[r2SCAN+rVV10] Se2O5 (P2_1/c): average on-site force constant of Se = 667 N/m, average on-site force constant of O = 253 N/m
[r2SCAN+rVV10] BaAs2P (C2/m): average on-site force constant of Ba = 61 N/m, average on-site force constant of As = 126 N/m, average on-site force constant of P = 172 N/m
[r2SCAN] Ni3Pt (I4/mmm): average on-site force constant of Ni = 141 N/m, average on-site force constant of Pt = 214 N/m
[r2SCAN] Bi2MgO4 (C2/m): average on-site force constant of Bi = 237 N/m, average on-site force constant of Mg = 136 N/m, average on-site force constant of O = 149 N/m
[r2SCAN] SrRhRuO6 (P312): average on-site force constant of Sr = 76 N/m, average on-site force constant of Rh = 553 N/m, average on-site force constant of Ru = 534 N/m, average on-site force constant of O = 198 N/m
[r2SCAN] ScGa2AlO6 (C2/c): average on-site force constant of Sc = 288 N/m, average on-site force constant of Ga = 363 N/m, average on-site force constant of Al = 274 N/m, average on-site force constant of O = 255 N/m
[r2SCAN] Hg-1223 (Ba2Ca2Cu3HgO8): average on-site force constant of Ba = 107 N/m, average on-site force constant of Ca = 115 N/m, average on-site force constant of Cu = 231 N/m, average on-site force constant of Hg = 243 N/m, average on-site force constant of O = 140 N/m
[r2SCAN+U] Ca2Mo3O8 (P-1): average on-site force constant of Ca = 123 N/m, average on-site force constant of Mo = 422 N/m, average on-site force constant of O = 199 N/m
[r2SCAN+U] Bi3FeO7 (P2_1): average on-site force constant of Bi = 256 N/m, average on-site force constant of Fe = 192 N/m, average on-site force constant of O = 148 N/m
[r2SCAN] SrC2O2N2 (R3c): average on-site force constant of Sr = 104 N/m, average on-site force constant of C = 852 N/m, average on-site force constant of O = 374 N/m, average on-site force constant of N = 605 N/m
[r2SCAN] ZnS (P63mc): average on-site force constant of Zn = 113 N/m, average on-site force constant of S = 156 N/m
[r2SCAN] C15 ScNi2: average on-site force constant of Sc = 105 N/m, average on-site force constant of Ni = 143 N/m